At the a dielectric-dependent hybrid + spin-orbit coupling level, the interface of LaLuO3 with Ba0.5Pb0.5HfO3 on BaSnO3(001) shows a calculated band gap of LaLuO3 of 6.608 eV and a calculated band gap of Ba0.5Pb0.5HfO3 of 4.457 eV.